{"formula": "Ta₅Ge₃", "sg": "I4/mcm, no. 140", "xc": "r²SCAN+rVV10", "unit cell volume [Å³]": 523.8, "number of formula units Z": 4}
{"formula": "BiSbOS2", "sg": "P4/nmm", "xc": "r²SCAN+D3(BJ)", "unit cell volume [Å³]": 206.7, "number of atoms in the cell": 10}
{"formula": "p-dichlorobenzene (C₆H₄Cl₂)", "sg": "P2₁/c, no. 14", "xc": "r²SCAN+rVV10", "unit cell volume [Å³]": 292.8, "number of atoms in the cell": 24, "volume per atom [Å³]": 12.20}
{"formula": "In₃BN₂P₂", "sg": "P3m1, no. 156", "xc": "DFT (PBEsol)", "unit cell volume [Å³]": 134.4, "number of formula units Z": 1}
{"formula": "TlAg₃Se₂", "sg": "C2/m, no. 12", "xc": "r2SCAN meta-GGA", "unit cell volume [Å³]": 574.4, "number of formula units Z": 4, "volume per atom [Å³]": 23.94}
{"formula": "C10H7Fe2NO7Se2", "sg": "P-1", "xc": "r²SCAN+rVV10", "unit cell volume (58 atoms) [Å³]": 733.7}
{"formula": "Tl₃ScPu₂Se₆", "sg": "C2/m, no. 12", "xc": "r²SCAN+rVV10", "unit cell volume (Z = 2) [Å³]": 682.6}
{"formula": "Li₂SnSTe₂", "sg": "P3m1, no. 156", "xc": "DFT (PBEsol)", "unit cell volume (Z = 1) [Å³]": 137.3, "volume per atom [Å³]": 22.88}